Calculated properties

1. RbErZnTe3 [Cmcm]: r²SCAN+rVV10 rms displacement at 298 K (Rb, a) 0.139 Å, rms displacement at 298 K (Rb, b) 0.145 Å, rms displacement at 298 K (Rb, c) 0.197 Å, rms displacement at 298 K (Er, a) 0.100 Å, rms displacement at 298 K (Er, b) 0.133 Å, rms displacement at 298 K (Er, c) 0.107 Å
2. Rb2LiLa(BO3)2 [P21/c]: r2SCAN meta-GGA rms displacement at 298 K (Rb, a) 0.147 Å, rms displacement at 298 K (Rb, b) 0.118 Å, rms displacement at 298 K (Rb, c) 0.139 Å, rms displacement at 298 K (Li, a) 0.099 Å, rms displacement at 298 K (Li, b) 0.124 Å, rms displacement at 298 K (Li, c) 0.107 Å
3. Cd1 I6 Pb2 [No. 162]: r²SCAN+rVV10 rms displacement at 298 K (Pb, c) 0.205 Å, rms displacement at 298 K (Pb, perpendicular to c) 0.153 Å, rms displacement at 298 K (Cd, c) 0.201 Å, rms displacement at 298 K (Cd, perpendicular to c) 0.171 Å, rms displacement at 298 K (I, c) 0.168 Å, rms displacement at 298 K (I, perpendicular to c) 0.169 Å
4. Ac2 Ni1 O4 [No. 139]: r²SCAN+U rms displacement at 298 K (Ni, c) 0.110 Å, rms displacement at 298 K (Ni, perpendicular to c) 0.054 Å, rms displacement at 298 K (Ac, c) 0.061 Å, rms displacement at 298 K (Ac, perpendicular to c) 0.078 Å, rms displacement at 298 K (O, c) 0.094 Å, rms displacement at 298 K (O, perpendicular to c) 0.103 Å
5. O2 Rb2 Sn1 [No. 19]: r2SCAN meta-GGA rms displacement at 298 K (O, a) 0.131 Å, rms displacement at 298 K (O, b) 0.126 Å, rms displacement at 298 K (O, c) 0.155 Å
6. Na$_2$S·5H$_2$O [No. 63]: r²SCAN+rVV10 rms displacement at 298 K (H, a) 0.203 Å, rms displacement at 298 K (H, b) 0.205 Å, rms displacement at 298 K (H, c) 0.186 Å, rms displacement at 298 K (S, a) 0.134 Å, rms displacement at 298 K (S, b) 0.134 Å, rms displacement at 298 K (S, c) 0.116 Å
7. Ge1 Nb2 O6 [No. 9]: r2SCAN meta-GGA rms displacement at 298 K (O, a) 0.084 Å, rms displacement at 298 K (O, b) 0.088 Å, rms displacement at 298 K (O, c) 0.083 Å
8. O7 Sb1 Y3 [No. 2]: r2SCAN meta-GGA rms displacement at 298 K (Y, a) 0.062 Å, rms displacement at 298 K (Y, b) 0.066 Å, rms displacement at 298 K (Y, c) 0.066 Å, rms displacement at 298 K (Sb, a) 0.049 Å, rms displacement at 298 K (Sb, b) 0.054 Å, rms displacement at 298 K (Sb, c) 0.050 Å